compound; space group; theory; result
Hg4SnSe5; I4/mmm; DFT (PBEsol); "cell volume V 469.2 Å³; number of atoms in the cell 20"
BaSi2S5; P31m; r2SCAN meta-GGA; cell volume V (8 atoms) 189.7 Å³
Rb2HgSiSe4; I-42m; PET-OMat-S (machine-learned potential); cell volume V (Z = 2) 499.7 Å³
GaAlPAs; R3m; GFN1-xTB (tight binding); "cell volume V (hexagonal axes) 266.3 Å³; number of atoms in the cell 12"
GeIr2O6; Cmmm; r2SCAN meta-GGA; "cell volume V 1108 Å³; number of formula units Z 12"
CrGe2; Pnma; DFT (PBEsol); "cell volume V 167.7 Å³; number of atoms in the cell 12"
RaSnO3; Pm-3m; DFT-LDA; "cell volume V (Z = 1) 71.08 Å³; volume per atom 14.22 Å³"
SrAs; Immm; r2SCAN+D3(BJ); "cell volume V (8 atoms) 257.2 Å³; volume per atom 32.15 Å³"
TaV2ReS8; P2/m; r2SCAN+D3(BJ); "cell volume V (Z = 1) 215.9 Å³; volume per atom 17.99 Å³"
Na3BO3; P63/m; r2SCAN meta-GGA; cell volume V (Z = 2) 168.8 Å³
AcNi2Si2; C2/c; r2SCAN meta-GGA; "cell volume V 348.4 Å³; number of formula units Z 4"
Ti2Co3Ir; R-3m; r2SCAN meta-GGA; cell volume V (hexagonal axes, 18 atoms) 231.2 Å³
Zn3TeO6; C2/c; r2SCAN meta-GGA; "cell volume V 459.6 Å³; number of formula units Z 4"
Pd5Hg; Cm; DFT-LDA; "cell volume V 535.3 Å³; number of formula units Z 6; volume per atom 14.87 Å³"
CaMnPdAs2; I-4m2; r2SCAN meta-GGA; "cell volume V 192.7 Å³; number of atoms in the cell 10"
MgY3N; Pm-3m; MACE-MPA-0 (machine-learned potential); "cell volume V (5 atoms) 116.1 Å³; volume per atom 23.23 Å³"
Li3Sb(OH)6Cl2; C2; r2SCAN+rVV10; "cell volume V (36 atoms) 388.8 Å³; volume per atom 10.80 Å³"
K3NbSe2Te2; Fmm2; r2SCAN meta-GGA; "cell volume V 1168 Å³; number of formula units Z 4"
Mg3ZrSn2O9; P-3m1; r2SCAN meta-GGA; "cell volume V (Z = 1) 200.6 Å³; volume per atom 13.37 Å³"
SrSeBr; P21/c; r2SCAN meta-GGA; "cell volume V 354.0 Å³; number of formula units Z 4"
BaSn2S4; C2; r2SCAN meta-GGA; "cell volume V 402.2 Å³; number of atoms in the cell 14"
Ti10Zn8InGa; I4/mmm; r2SCAN+SOC; "cell volume V 622.9 Å³; number of formula units Z 2; volume per atom 15.57 Å³"
Pb3GeS4; Pm; r2SCAN meta-GGA; "cell volume V 205.0 Å³; number of formula units Z 1; volume per atom 25.63 Å³"
Sr3CdO4; Pm-3m; r2SCAN meta-GGA; cell volume V (Z = 1) 128.9 Å³
Na2Be3S4; P-6m2; DFT (PBEsol); "cell volume V 179.1 Å³; number of formula units Z 1; volume per atom 19.90 Å³"
ScZnAlC2; P-4m2; MACE-MPA-0 (machine-learned potential); cell volume V (Z = 1) 67.75 Å³
Ca2NiPtIn4; Amm2; HSE06 hybrid DFT; "cell volume V 354.3 Å³; number of formula units Z 2"
YIr2Ge2; P4/nmm; PET-OMat-S (machine-learned potential); cell volume V (Z = 2) 181.0 Å³
SrPtH4; Immm; HSE06 hybrid DFT; cell volume V (Z = 2) 149.0 Å³
B2NP; P3m1; DFT (PBEsol); "cell volume V 34.76 Å³; number of atoms in the cell 4; volume per atom 8.690 Å³"
CoTe2O5; Pbcn; r2SCAN+U; "cell volume V 470.4 Å³; number of formula units Z 4"
K2MgI4; Cmmm; r2SCAN+rVV10; cell volume V (Z = 2) 626.9 Å³